G0W0 from r2SCAN, before the exciton gives rock-salt RbH (space group Fm-3m) a computed fundamental gap from G0W0 without electron–hole interaction of 5.54 eV.
G0W0 from r2SCAN, before the exciton gives Cs2Li2SnO4 (space group P-1) a computed fundamental gap from G0W0 without electron–hole interaction of 5.31 eV.
G0W0 from r2SCAN, before the exciton predicts that CdZr(BO₃)₂ (space group R3̄, No. 148) has a computed fundamental gap from G0W0 without electron–hole interaction of 6.44 eV.
G0W0 from r2SCAN, before the exciton gives CsNaBr₂ (space group P4/mmm, No. 123) a computed fundamental gap from G0W0 without electron–hole interaction of 6.31 eV.
G0W0 from r2SCAN, before the exciton predicts that wadeite-type potassium tetrasilicate has a computed fundamental gap from G0W0 without electron–hole interaction of 8.26 eV.
G0W0 from r2SCAN, before the exciton gives defect chalcopyrite CdGa2Se4 (space group I-4) a computed fundamental gap from G0W0 without electron–hole interaction of 2.80 eV.
G0W0 from r2SCAN, before the exciton gives cesium dititanate (Cs₂Ti₂O₅) (space group R3̄m, No. 166) a computed fundamental gap from G0W0 without electron–hole interaction of 5.76 eV.
G0W0 from r2SCAN, before the exciton gives KLi₂P (space group Pmmn, No. 59) a computed fundamental gap from G0W0 without electron–hole interaction of 2.21 eV.
G0W0 from r2SCAN, before the exciton gives rhodium vanadate (RhVO₄) (space group I4₁md, No. 109) a computed fundamental gap from G0W0 without electron–hole interaction of 0.69 eV.
G0W0 from r2SCAN, before the exciton gives KB₅C (space group Pnma, No. 62) a computed fundamental gap from G0W0 without electron–hole interaction of 2.32 eV.
G0W0 from r2SCAN, before the exciton predicts that Li2ZrTeO6 (space group R3) has a computed fundamental gap from G0W0 without electron–hole interaction of 5.63 eV.
G0W0 from r2SCAN, before the exciton predicts that Ga2B3P5O20 (space group C2) has a computed fundamental gap from G0W0 without electron–hole interaction of 9.49 eV.
G0W0 from r2SCAN, before the exciton gives vacancy-ordered double perovskite Rb₂HfBr₆ (space group Fm3̄m, No. 225) a computed fundamental gap from G0W0 without electron–hole interaction of 5.70 eV.
G0W0 from r2SCAN, before the exciton predicts that K2In2Al3F13 (space group P-1) has a computed fundamental gap from G0W0 without electron–hole interaction of 4.36 eV.